Calculated properties

Formula; Space group; Method; Result
IO2; P21/c; r2SCAN+rVV10; "average Bader volume per I atom 19.3 Å³; average Bader volume per O atom 14.1 Å³"
LaAg4; I4/mmm; r²SCAN; "average Bader volume per La atom 22.5 Å³; average Bader volume per Ag atom 21.7 Å³"
Ag4Zn7Ga; P-3m1; r²SCAN; "average Bader volume per Ag atom 17.1 Å³; average Bader volume per Zn atom 14.4 Å³; average Bader volume per Ga atom 16.5 Å³"
Ni5SnTe2; I4/mmm; r2SCAN+rVV10; "average Bader volume per Ni atom 12.2 Å³; average Bader volume per Sn atom 14.9 Å³; average Bader volume per Te atom 29.4 Å³"
MgRh4Ir; C2/m; r²SCAN; "average Bader volume per Mg atom 5.1 Å³; average Bader volume per Rh atom 16.1 Å³; average Bader volume per Ir atom 15.3 Å³"
BaSrH2Se; Cmcm; r²SCAN; "average Bader volume per Ba atom 28.7 Å³; average Bader volume per Sr atom 19.3 Å³; average Bader volume per H atom 14.8 Å³; average Bader volume per Se atom 41.5 Å³"
BaY2Se4; Cmcm; r2SCAN+rVV10; "average Bader volume per Ba atom 26.8 Å³; average Bader volume per Y atom 15.3 Å³; average Bader volume per Se atom 36.1 Å³"
MoRh6Ir2; C2/m; r²SCAN; "average Bader volume per Mo atom 11.9 Å³; average Bader volume per Rh atom 13.8 Å³; average Bader volume per Ir atom 15.7 Å³"
Rb2KCeBr6; P21/c; r2SCAN+U; "average Bader volume per Rb atom 30.8 Å³; average Bader volume per K atom 22.0 Å³; average Bader volume per Ce atom 21.0 Å³; average Bader volume per Br atom 46.6 Å³"
Na2TlCeBr6; R3; r2SCAN+U; "average Bader volume per Na atom 10.0 Å³; average Bader volume per Tl atom 33.8 Å³; average Bader volume per Ce atom 21.5 Å³; average Bader volume per Br atom 43.9 Å³"
CaVAsO6; P-31c; r²SCAN; "average Bader volume per Ca atom 12.2 Å³; average Bader volume per V atom 6.2 Å³; average Bader volume per As atom 5.8 Å³; average Bader volume per O atom 13.5 Å³"
6H-BaCrO3; P63/mmc; r2SCAN+U; "average Bader volume per Ba atom 20.6 Å³; average Bader volume per Cr atom 6.9 Å³; average Bader volume per O atom 11.8 Å³"
Sc(BF4)3; P63/m; r²SCAN; "average Bader volume per Sc atom 8.0 Å³; average Bader volume per B atom 1.0 Å³; average Bader volume per F atom 13.5 Å³"
K2Zn3O4; C2/c; r²SCAN; "average Bader volume per K atom 18.8 Å³; average Bader volume per Zn atom 10.9 Å³; average Bader volume per O atom 15.0 Å³"
Sr2AgIn2; C2/m; r²SCAN; "average Bader volume per Sr atom 22.6 Å³; average Bader volume per Ag atom 30.6 Å³; average Bader volume per In atom 39.6 Å³"
HgCdTe2; R3m; r2SCAN+rVV10; "average Bader volume per Hg atom 29.9 Å³; average Bader volume per Cd atom 24.7 Å³; average Bader volume per Te atom 42.0 Å³"
C15H12S8; P2_1/c; r2SCAN+rVV10; "average Bader volume per C atom 10.3 Å³; average Bader volume per H atom 6.7 Å³; average Bader volume per S atom 26.1 Å³"
K2U2TiTe6; C2/m; r2SCAN+rVV10; "average Bader volume per K atom 22.9 Å³; average Bader volume per U atom 23.2 Å³; average Bader volume per Ti atom 12.5 Å³; average Bader volume per Te atom 47.6 Å³"
La3Cr2C6; P6_3/m; r²SCAN; "average Bader volume per La atom 21.1 Å³; average Bader volume per Cr atom 12.4 Å³; average Bader volume per C atom 12.4 Å³"
Pt8GaAl2; Immm; r²SCAN; "average Bader volume per Pt atom 18.5 Å³; average Bader volume per Ga atom 10.0 Å³; average Bader volume per Al atom 4.5 Å³"
MgPtAuIn; P4mm; r²SCAN; "average Bader volume per Mg atom 5.4 Å³; average Bader volume per Pt atom 24.3 Å³; average Bader volume per Au atom 24.8 Å³; average Bader volume per In atom 16.0 Å³"
Sc4ZrCo; P4/mmm; r²SCAN; "average Bader volume per Sc atom 16.5 Å³; average Bader volume per Zr atom 36.8 Å³; average Bader volume per Co atom 27.9 Å³"
ScCo3Ga2; P6/mmm; r²SCAN; "average Bader volume per Sc atom 11.5 Å³; average Bader volume per Co atom 14.2 Å³; average Bader volume per Ga atom 15.1 Å³"
BaTe6; P21/m; r2SCAN+rVV10; "average Bader volume per Ba atom 29.2 Å³; average Bader volume per Te atom 37.5 Å³"
Rb3ICl2; P-3m1; r2SCAN+rVV10; "average Bader volume per Rb atom 29.5 Å³; average Bader volume per I atom 60.4 Å³; average Bader volume per Cl atom 40.9 Å³"
BaYF6; P-1; r²SCAN; "average Bader volume per Ba atom 23.8 Å³; average Bader volume per Y atom 11.9 Å³; average Bader volume per F atom 14.1 Å³"
C6H19N4O7P; P2_1; r2SCAN+rVV10; "average Bader volume per C atom 6.5 Å³; average Bader volume per H atom 3.7 Å³; average Bader volume per P atom 2.9 Å³; average Bader volume per O atom 17.4 Å³; average Bader volume per N atom 14.8 Å³"
Sc2TaCo9; R-3m; r²SCAN; "average Bader volume per Sc atom 10.3 Å³; average Bader volume per Ta atom 15.8 Å³; average Bader volume per Co atom 13.1 Å³"
Ba2MgIn3Sn4; P-4m2; r²SCAN; "average Bader volume per Ba atom 30.9 Å³; average Bader volume per Mg atom 10.1 Å³; average Bader volume per In atom 28.5 Å³; average Bader volume per Sn atom 38.6 Å³"
Y8SbP3Te4; R-3m; r2SCAN+rVV10; "average Bader volume per Y atom 16.3 Å³; average Bader volume per Sb atom 38.9 Å³; average Bader volume per P atom 32.3 Å³; average Bader volume per Te atom 40.1 Å³"
TlNiTeO6; P42nm; r2SCAN+U; "average Bader volume per Tl atom 14.5 Å³; average Bader volume per Ni atom 8.3 Å³; average Bader volume per Te atom 8.8 Å³; average Bader volume per O atom 12.6 Å³"
Mg2Co3CrS8; R-3m; r²SCAN; "average Bader volume per Mg atom 6.3 Å³; average Bader volume per Co atom 9.5 Å³; average Bader volume per Cr atom 9.6 Å³; average Bader volume per S atom 23.7 Å³"